Q: What does DFT-r2SCAN give for MgRu2O6 [P321] (temp. 600 K)?
A: The phononic part of the thermal conductivity for heat flow along the crystallographic a axis is 7.4 W/m-K, the lattice thermal conductivity κ_l in the b direction is 7.4 W/m-K and the lattice thermal conductivity κ_l in the c direction is 8.9 W/m-K.

Task: estimate the DFT-r2SCAN result for the (110) face of ordered Hf0.25Zr0.5Ti0.25N [P4mm] (11.2-Å-thick slab).
Answer: workfunction 2.22 eV